Compound & Space group & System & Theory & Calculated band gap [eV] \\
\hline
Cu$_2$GeS$_2$Se & Imm2, orthorhombic & +0.5% biaxial strain in the (001) plane & r2SCAN+D3(BJ)-ATM & 0.00 \\